Computed values

r²SCAN run on Ni1 Pt3 Y4 (space group Pmm2) finished: Y 4d contribution to N(EF) in states per eV per Y atom = 0.84, Ni 3d contribution to N(EF) in states per eV per Ni atom = 0.38, Pt 5d contribution to N(EF) in states per eV per Pt atom = 0.13